Simulation summary

Compound & Symmetry & Functional & Result \\
\hline
tetragonal MgGeBi$_2$ & I$\bar{4}$2d & GGA-PBEsol & unit cell volume 545.3 Å³; number of atoms in the cell 16 \\
rhombohedral InGa$_4$N$_3$Bi$_2$ & R3m & MACE-MPA-0 (machine-learned potential) & unit cell volume (hexagonal axes, Z = 3) 581.2 Å³ \\
monoclinic CaCuO(PO$_4$) & C2/c & r2SCAN meta-GGA & unit cell volume (32 atoms) 361.6 Å³ \\
Ga3AlO6 & R3 & SevenNet-0+D3(BJ) (machine-learned potential) & unit cell volume (hexagonal axes) 286.9 Å³; number of atoms in the cell 30 \\